Simulation summary

Crystal & Space group & Case & Functional & Result \\
\hline
Fe$_2$NbGa & P4/mmm, tetragonal & - & r²SCAN & energy above hull (E$_{hull}$) 131 meV atom⁻¹; atomization energy per atom 4.75 eV atom⁻¹; density of states at the Fermi level 0.35 per eV per atom; unrenormalized Sommerfeld coefficient γ$_0$ 3.32 mJ/(mol K²); calculated density 8.35 g/cm³ \\
Ag$_3$SnCl$_8$ & C222, orthorhombic & - & r2SCAN+rVV10 & S$_{vib}$(50 K) 86 J/(mol K); S$_{vib}$(100 K) 202 J/(mol K); S$_{vib}$(200 K) 370 J/(mol K); S$_{vib}$(298 K) 480 J/(mol K); S$_{vib}$(600 K) 684 J/(mol K); S$_{vib}$(1000 K) 835 J/(mol K) \\
BaRu2O6 & P-31m & on the lattice of CaRu2O6 & PBEsol+DMFT & γ 14.229 mJ/(mol K²) \\
ScGe & Cmcm & - & r2SCAN, harmonic & ω$_{upper}$/ω$_{lower}$ of the lowest phonon gap (r2SCAN, 1 if none) 1; zero-point energy (r2SCAN) 34.7 meV atom⁻¹; vibrational entropy S$_{vib}$ at 298 K (r2SCAN) 59.8 J/(mol K) \\
GeV$_2$O$_6$ & P$\bar{1}$, triclinic & - & r²SCAN & energy above hull (E$_{hull}$) 73 meV atom⁻¹; atomization energy per atom 5.66 eV atom⁻¹; density of states at the Fermi level 0.05 per eV per atom; unrenormalized Sommerfeld coefficient γ$_0$ 1.08 mJ/(mol K²); calculated density 4.85 g/cm³ \\
NdAlO$_3$ & R$\bar{3}$c, rhombohedral & - & r2SCAN, quasi-harmonic to first order, at constant pressure, with the electrons' part, if any & heat capacity at constant pressure at 300 K (r2SCAN) 93.0 J/(mol K) \\
VPd$_6$Te & P4/mmm, tetragonal & - & r²SCAN & energy above hull (E$_{hull}$) 54 meV atom⁻¹; atomization energy per atom 4.17 eV atom⁻¹; density of states at the Fermi level 0.74 per eV per atom; unrenormalized Sommerfeld coefficient γ$_0$ 13.92 mJ/(mol K²); calculated density 10.82 g/cm³; ΔH$_f$ (incl. SOC) -0.226 eV atom⁻¹ \\
La$_2$TiZnAs$_2$O$_2$ & P$\bar{4}$m2, tetragonal & -1.5% uniaxial deformation along [100] & PBEsol+DMFT & γ 13.040 mJ/(mol K²) \\
NbRhIr$_4$ & Cmmm, orthorhombic & - & r²SCAN & energy above hull (E$_{hull}$) 64 meV atom⁻¹; atomization energy per atom 7.13 eV atom⁻¹; density of states at the Fermi level 0.62 per eV per atom; unrenormalized Sommerfeld coefficient γ$_0$ 8.76 mJ/(mol K²); calculated density 18.31 g/cm³; ΔH$_f$ (incl. SOC) -0.405 eV atom⁻¹ \\
NbWB$_2$ & Amm2, orthorhombic & - & PBEsol+DMFT & γ 3.880 mJ/(mol K²) \\
Ti$_4$Mo$_2$Si$_5$ & Ibam, orthorhombic & - & r²SCAN & energy above hull (E$_{hull}$) 2 meV atom⁻¹; atomization energy per atom 5.57 eV atom⁻¹; density of states at the Fermi level 0.38 per eV per atom; unrenormalized Sommerfeld coefficient γ$_0$ 9.8 mJ/(mol K²); calculated density 5.45 g/cm³ \\
Ag$_6$Zn$_2$Al & C2/c, monoclinic & - & r²SCAN & energy above hull (E$_{hull}$) 53 meV atom⁻¹; atomization energy per atom 2.64 eV atom⁻¹; density of states at the Fermi level 0.25 per eV per atom; unrenormalized Sommerfeld coefficient γ$_0$ 5.22 mJ/(mol K²); calculated density 9.07 g/cm³ \\